Simulation summary

When NaFeH3 in P63/mmc (spins 90° spiral) is calculated with AM05, the max. atomic spin moment ms is 0.989 Bohr magnetons.

When Na₂MoBr₆ in R3̄ (uniaxial ε_[112̄0] = -4.5%, ε⊥ = 0) is calculated with hybrid DFT (HSE06), the max. atomic spin moment ms is 1.652 Bohr magnetons.

We ran LAK on RbIrF₆ in R3̄m and found that its max. atomic spin moment ms is 1.404 Bohr magnetons.

We ran SCAN on CdMnS2 in Cm (+1% biaxial strain in the (100) plane) and found that its max. atomic spin moment ms is 4.305 Bohr magnetons.